First-principles data

Li2Ti5Se8 (C2/m) by r²SCAN => net moment 0.00 μB/formula unit
ErPd₂Sn (Fm3̄m) by GGA-PBE (remark: 4f moments left out) => net moment 0.00 μB/formula unit